NaLuS<sub>2</sub> (sodium lutetium sulfide) [R-3m], (10-14)-oriented surface, terminated by S over NaLu
functional: r2SCAN meta-GGA
γ<sub>surf</sub>: 0.5 J/m^2

CaCu<sub>2</sub>O<sub>4</sub>(001) surface [I4<sub>1</sub>/a]
functional: r2SCAN meta-GGA
γ<sub>surf</sub>: 1.4 J/m^2

BaBeH<sub>2</sub>F<sub>2</sub>(211) surface [Pnma]
functional: r2SCAN meta-GGA
γ<sub>surf</sub>: 0.5 J/m^2

ThMn<sub>2</sub>GaGe(104) surface [I4mm]
functional: r2SCAN meta-GGA
γ<sub>surf</sub>: 1.4 J/m^2